Calculated properties

Ca3Sb2S4Te2 (R-3m) by BEEF-vdW -> theoretical smallest direct gap 1.222 eV